First-principles data

Q: What does r2SCAN+D3(BJ)-ATM give for ScPd₂Ga intermetallic (P6₃/mmc, no. 194)?
A: The cell volume (8 atoms) is 134.4 Å³ and the volume per atom is 16.80 Å³.

Q: What does DFT (LDA) give for LuRe₂BC (Cmcm, no. 63)?
A: The cell volume (20 atoms) is 252.2 Å³.

Q: What does PET-OMAD-S (machine-learned potential) give for RbAuS (rubidium gold sulfide) (Cmcm, no. 63)?
A: The cell volume (Z = 4) is 353.0 Å³.

Task: estimate the DFT-r2SCAN result for TiTa₅C₃N (P1, no. 1).
Answer: cell volume (Z = 1) 124.9 Å³ and volume per atom 12.49 Å³